{"formula": "hexacelsian (BaAl2Si2O8)", "sg": "P-3", "xc": "HSE06", "computed VBM–CBM gap [eV]": 6.71}
{"formula": "Sr2CdAsSb", "sg": "Cmc21", "xc": "HSE06", "computed VBM–CBM gap [eV]": 0.96}